Task: estimate the r²SCAN+U result for LiCo(CO$_{3}$)(PO$_{4}$) in P2$_{1}$, no. 4.
Answer: net magnetic moment μ 0.0 Bohr magnetons per atom

Task: estimate the DFT-r2SCAN result for LiTa3O8 in C2/c.
Answer: vibrational free energy at 50 K 70 meV atom⁻¹, vibrational free energy at 100 K 68 meV atom⁻¹, vibrational free energy at 200 K 60 meV atom⁻¹, vibrational free energy at 298 K 44 meV atom⁻¹, vibrational free energy at 600 K -40 meV atom⁻¹ and vibrational free energy at 1000 K -207 meV atom⁻¹

Q: What does DFT-r2SCAN give for the 121Sb Mössbauer effect in Sc$_{3}$Sb$_{2}$S in P-3m1, no. 164?
A: The δ(Sb) relative to InSb is 1.38 mm/s, the electric quadrupole interaction parameter eQV_zz for antimony is 0.39 mm/s, the V$_{zz}$ at the Sb nucleus is -0.89 ×10²¹ V/m² and the asymmetry parameter of the electric field gradient at Sb is 0.00.

Q: What does DFT-r2SCAN give for Mg$_{2}$SiO$_{4}$ in Cmc2$_{1}$, no. 36 (15 GPa)?
A: The lowest Γ-point phonon frequency excluding acoustic modes (imaginary reported as negative) is 115.7 cm⁻¹, the orientationally averaged electronic relative permittivity ε$_{r}$,∞ is 3.041 and the mean long-wavelength refractive index is 1.744.
In the lab, Mg2SiO4 (forsterite) at ambient pressure shows a refractive index of 1.67 (at 589 nm, single value for birefringent crystal).

Task: estimate the r²SCAN+rVV10 result for InGaP$_{2}$ (112) (P-4m2) [zincblende (110)] deposited on SiGe (110) (F-43m), coincidence cell 2 (remark: not checked against measurements).
Answer: ΔE$_{v}$ (InGaP$_{2}$ relative to SiGe) -0.60 eV and ΔE$_{c}$ (InGaP$_{2}$ relative to SiGe) 0.10 eV

Task: estimate the DFT-r2SCAN result for Zn$_{2}$TeO$_{5}$ in C2/c, no. 15.
Answer: calculated smallest direct band-gap energy E$_{g}$,dir 2.01 eV

Q: What does DFT-HSE06 give for Na$_{2}$InUBr$_{8}$ in P2/m, no. 10?
A: The max. abs. magnetic moment per U atom (within atomic spheres) is 2.74 μB.

Q: What does GLLB-SC give for LiNbO3-type ZnSnO$_{3}$ in R3c, no. 161 (+1.5% equibiaxial strain in (11-20))?
A: The calculated smallest valence-to-conduction band gap at the same k-point is 3.007 eV.
Measurements on unstrained ZnSnO3 (R3c) find a band gap of 3.4 eV.

Task: estimate the DFT-r2SCAN result for VRhIr in Cmcm, no. 63.
Answer: V$_{zz}$ at the V nucleus 0.83 ×10²¹ V/m², asymmetry parameter of the electric field gradient at V 0.60, magnitude of the V quadrupole coupling constant 1.05 MHz, highest V NQR frequency 0.216 MHz and V$_{zz}$ at the Rh nucleus 0.76 ×10²¹ V/m²

Q: What does DFT-r2SCAN give for La$_{2}$GeS$_{5}$ in Pbam, no. 55?
A: The interband imaginary permittivity ε″ at 0.5 eV is 3.9, the interband imaginary permittivity ε″ at 0.75 eV is 3.7, the interband imaginary permittivity ε″ at 1 eV is 5.1, the interband imaginary permittivity ε″ at 1.25 eV is 4.6, the interband imaginary permittivity ε″ at 1.5 eV is 4.0 and the interband imaginary permittivity ε″ at 2 eV is 4.6.

Q: What does r²SCAN+rVV10 give for BaCaAsI in R3m, no. 160?
A: The V$_{zz}$ at the I nucleus is 0.49 ×10²¹ V/m², the asymmetry parameter of the electric field gradient at I is 0.00, the magnitude of the I quadrupole coupling constant is 8.10 MHz and the highest I NQR frequency is 2.43 MHz.

Q: What does DFT-HSE06 give for a Fe dopant on an Al site (FeAl) in non-crystalline Al$_{50}$N$_{50}$ (site average) (remark: this method failed its lab check in oxides; a learned potential made the glass)?
A: The Anderson effective correlation energy U for the 0 charge state is 1.67 eV and the Anderson effective correlation energy U for the -1 charge state is 1.62 eV.

Task: estimate the DFT-PBEsol result for Nb$_{3}$Cu in Pm-3n, no. 223.
Answer: average volume per atom 16 Å³ per atom

Q: What does r²SCAN + spin-orbit coupling give for AgVCl$_{5}$ in C2/c, no. 15?
A: The spin contribution to the magnetization is 0.06 T.

Q: What does HSE06 + spin-orbit coupling give for n-type carriers in ZrOF$_{2}$ in Pca2$_{1}$, no. 29?
A: The Seebeck coefficient (1e+18 cm⁻³ doping, 900 K) is -849 μV K⁻¹, the Seebeck coefficient (1e+19 cm⁻³ doping, 900 K) is -650 μV K⁻¹, the Seebeck coefficient (1e+20 cm⁻³ doping, 900 K) is -452 μV K⁻¹ and the Seebeck coefficient (1e+21 cm⁻³ doping, 900 K) is -253 μV K⁻¹.

Task: estimate the DFT-r2SCAN result for Ba3Ir4Sn4 in I-43m.
Answer: DOS(E$_{F}$) (with SOC) 0.62 per eV per atom

Task: estimate the DFT-r2SCAN result for CaMg$_{2}$N$_{2}$ in P-3m1, no. 164 (ε_[0001] = -2.25%, uniaxial).
Answer: average lateral strain 0.440 %

Q: What does DFT-PBEsol give for TiNbSi$_{4}$ in C2/m, no. 12 (-1.5% equibiaxial strain in (001))?
A: The mean density of states in a window of roughly ±0.4 eV centred on E$_{F}$ is 0.413 states/eV per atom, the total energy per atom referenced to zero strain is 5.526 meV atom⁻¹ and the half-trace of the in-plane stress tensor (compression negative) is -3.948 GPa.

Q: What does r²SCAN+rVV10 give for a Co$_{2}$FeAl (100) (Fm-3m)/TaN (10-10) (P-6m2) junction?
A: The work of interfacial separation is 4.00 J m-2, the shortest nearest-neighbor distance across the interface is 1.86 Å and the contact potential is -1.19 eV.

Q: What does r²SCAN+rVV10 give for Na2BaNpBr8 in P2/m?
A: The ΔH$_{f}$ is -1.8 eV atom⁻¹.

Task: estimate the DFT-HSE06 result for a pair made of an O-site vacancy and a H interstitial defect (V$_\text{O}$–H$_\text{i}$) in HfO$_{2}$ in Pca2$_{1}$, no. 29.
Answer: pairing energy (Fermi level at the host's own trapped hole's level, positive means attraction) -0.13 eV

Task: estimate the r²SCAN+rVV10 with HSE06 band edges result for Pbam Ti9Se2(100) on Ia-3 Dy2O3(110) (remark: this method failed a lab check: a barrier's change between two metals on one substrate; 4f levels left out).
Answer: Schottky barrier to the conduction band 1.07 eV and Schottky barrier to the valence band 4.42 eV

Task: estimate the DFT-r2SCAN result for Sc$_{5}$RhAl$_{4}$ in P4/mmm, no. 123.
Answer: density of states at the Fermi energy 0.43 per eV per atom

Q: What does DFT-r2SCAN give for LiCaSn in P-6m2, no. 187?
A: The bulk modulus is 35 GPa.

Task: estimate the HISS result for Ti2GaN in R3m (on the lattice of Ti2AlN).
Answer: mean density of states in a window of roughly ±0.2 eV centred on E$_{F}$ 0.311 states/eV per atom and Fermi-surface average of v$_{F}$ 4.851 10⁵ m/s

Q: What does DFT-r2SCAN give for Ba$_{2}$ZnN$_{2}$ in I4/mmm, no. 139?
A: The lattice thermal conductivity along the most conductive direction at 300 K (BTE, r2SCAN) is 3.27 W/m-K.

Q: What does DFT-HSE06 give for a pair made of an As dopant on a Si site and a Mg dopant on a Si site (AsSi–MgSi) in α-quartz SiO$_{2}$ (remark: the host may rearrange around Mg_Si(0))?
A: The pairing energy (neutral defects, positive means attraction) is 4.07 eV.

Task: estimate the r²SCAN+rVV10 result for CuNb4Te2Se6 in C2/m.
Answer: ρ$_{calc}$ 6.76 g/cm^3

Task: estimate the DFT-r2SCAN result for the (012) face of Tb$_{3}$Ag$_{3}$Ga$_{8}$ in Immm, no. 71.
Answer: surface formation energy 1.1 J m-2

Q: What does PET-OMat-S (machine-learned potential) give for TiCoNiGa in I-4m2, no. 119 (4 GPa)?
A: The lowest Γ-point phonon frequency excluding acoustic modes (imaginary reported as negative) is 155.8 cm⁻¹.

Task: estimate the r²SCAN+rVV10 result for C$_{16}$H$_{17}$NO in Pc, no. 7.
Answer: H–N nearest-neighbor distance 1.02 Å, C–H nearest-neighbor distance 1.08 Å, C–O nearest-neighbor distance 1.23 Å and nearest-neighbour spacing d(C–C) 1.38 Å

Q: What does r²SCAN+rVV10 give for Rb$_{3}$UPu$_{2}$Te$_{6}$ in C2/m, no. 12?
A: The Bader partial charge averaged over Rb sites is 0.78 e, the Bader partial charge averaged over U sites is 1.75 e, the Bader partial charge averaged over Pu sites is 1.61 e and the Bader partial charge averaged over Te sites is -1.22 e.